Simulation summary

[r2SCAN+rVV10] cesium mercury tin telluride (Cs2HgSnTe4) (I-42m): unit-cell volume (Z = 2) = 620.5 Å³
[GGA-PBE] gallium aluminum antimonide (GaAlSb2) (P3m1): unit-cell volume (4 atoms) = 120.5 Å³
[r2SCAN meta-GGA] LuTaRu4Sn2 intermetallic (P4/mmm): unit-cell volume = 131.6 Å³, number of formula units Z = 1, volume per atom = 16.45 Å³
[r2SCAN meta-GGA] AtCa2NaO6 (P21/c): unit-cell volume = 270.8 Å³, number of atoms in the cell = 20, volume per atom = 13.54 Å³
[r2SCANh] wolframite-type MnMoO4: unit-cell volume = 135.2 Å³, number of atoms in the cell = 12
[GGA-PBEsol] hafnium tungsten tantalum silicide (HfW2TaSi4) (Pm): unit-cell volume = 239.1 Å³, number of formula units Z = 2
[r2SCAN meta-GGA] zinc-blende AlP (F-43m): unit-cell volume (8 atoms) = 163.9 Å³
[GGA-PBE] RuCuZn4 (P6/mmm): unit-cell volume (Z = 1) = 82.64 Å³
[r2SCAN meta-GGA] Cu2SeSnTe3Zn (P1): unit-cell volume (8 atoms) = 217.6 Å³
[MACE-MPA-0 (machine-learned potential)] Ni5CuIn4 (P4/mmm): unit-cell volume (Z = 1) = 147.5 Å³
[AM05] vanadium niobium nitride (VNbN2) (P-6m2): unit-cell volume = 38.30 Å³, number of atoms in the cell = 4
[PBEsol+D3(BJ)] HAlO2 (Pnnm): unit-cell volume = 55.15 Å³, number of formula units Z = 2
[WC] hcp Pd (P63/mmc): unit-cell volume = 29.51 Å³, number of atoms in the cell = 2
[r2SCAN+U] nickel palladium oxide (NiPd2O5) (P-3): unit-cell volume (48 atoms) = 497.8 Å³
[rigid-ion Morse (force field)] Mg3O8Sc2Si (Cm): unit-cell volume = 312.2 Å³, number of atoms in the cell = 28
[GGA-PBE] wurtzite LaN (P63mc): unit-cell volume = 88.48 Å³, number of formula units Z = 2, volume per atom = 22.12 Å³